Calculated properties

rhombohedral Y6PoO12 in R-3 | r²SCAN+rVV10 | unit cell volume (hexagonal axes, Z = 3) 789.4 Å³
tetragonal Ni5GaP in P4/mmm | HSE06 | unit cell volume 78.61 Å³ | number of atoms in the cell 7 | volume per atom 11.23 Å³
tetragonal LuThN2 in I4_1/amd | r²SCAN | unit cell volume 246.9 Å³ | number of formula units Z 4
Th3RhIr2P3 in I41md | r²SCAN | unit cell volume (Z = 4) 719.6 Å³
cubic Ni2CuIn in Fm-3m | GGA-PBEsol | unit cell volume 204.5 Å³ | number of atoms in the cell 16
Y2Ir12Si7 in P-3 | r²SCAN | unit cell volume (21 atoms) 314.4 Å³ | volume per atom 14.97 Å³
tetragonal Au2ZnSnTe4 in I-4 | optPBE-vdW | unit cell volume 528.9 Å³ | number of formula units Z 2 | volume per atom 33.06 Å³
tetragonal VPt2 in I4/mmm | r²SCAN+SOC | unit cell volume 88.25 Å³ | number of formula units Z 2
rhombohedral Ca2N in R-3m | MS2 | unit cell volume (hexagonal axes) 218.0 Å³ | number of atoms in the cell 9
orthorhombic Ga4Al2P4SbAs in Cmmm | r²SCAN | unit cell volume (24 atoms) 435.8 Å³
trigonal Ba2FeSbO6 in P3m1 | r²SCAN | unit cell volume 414.6 Å³ | number of atoms in the cell 30
orthorhombic HfTiGe2 in Amm2 | LDA | unit cell volume 131.6 Å³ | number of formula units Z 2
cubic Cd6SnO8 in Fm-3m | MS1 | unit cell volume 844.3 Å³ | number of atoms in the cell 60
tetragonal CeCoSb2 in P4/nmm | r²SCAN | unit cell volume (8 atoms) 187.2 Å³
cubic Ca2SiO4 in Fd-3m | HSE06 | unit cell volume 678.2 Å³ | number of formula units Z 8
hexagonal YHfCu4Al2 in P-6m2 | rVV10 | unit cell volume 132.6 Å³ | number of formula units Z 1
Cs2ThCl6 in Fm-3m | HSE06 | unit cell volume (Z = 4) 1341 Å³ | volume per atom 37.25 Å³
ThOSe in P4/nmm | r²SCAN | unit cell volume (Z = 2) 115.3 Å³
rhombohedral BaGa2B2O7 in R32 | GGA-PBEsol | unit cell volume (hexagonal axes) 560.0 Å³ | number of formula units Z 3 | volume per atom 15.56 Å³
orthorhombic ordered Mg0.5Zn0.5O in Cmmm | r²SCAN | unit cell volume (16 atoms) 197.5 Å³
CsCrCl2F in Cc | r²SCAN+U+rVV10 | unit cell volume (40 atoms) 968.0 Å³
trigonal MgZn2As2 in P-3m1 | r²SCAN | unit cell volume 95.00 Å³ | number of formula units Z 1 | volume per atom 19.00 Å³
tetragonal RhCd2 in P4/mmm | WC | unit cell volume (3 atoms) 61.09 Å³
rock-salt SnS in Fm-3m | LDA (remark: doubtful: the cell's symmetry or starting geometry may have kept it from a lower structure) | unit cell volume (Z = 4) 184.5 Å³
trigonal TiV2SiC4 in P3m1 | mBEEF | unit cell volume (Z = 1) 92.18 Å³
tetragonal ordered Mg0.75Zn0.25Te in I-42m | r²SCAN | unit cell volume (16 atoms) 519.2 Å³
monoclinic Ba3CuU2S9 in Cm | r²SCAN+rVV10 | unit cell volume (30 atoms) 759.9 Å³
orthorhombic ordered Ba0.5Sr0.5TiO3 in Pmm2 | r²SCAN | unit cell volume 124.7 Å³ | number of atoms in the cell 10
monoclinic Y3FeAg in P2_1/m | r²SCAN | unit cell volume 248.9 Å³ | number of atoms in the cell 10
rhombohedral CaLaN2H in R3m | GGA-PBEsol | unit cell volume (hexagonal axes, Z = 3) 208.4 Å³
D022 MoAl3 | r²SCAN | unit cell volume 119.2 Å³ | number of formula units Z 2
β-NiAl | GGA-PBE | unit cell volume 24.18 Å³ | number of formula units Z 1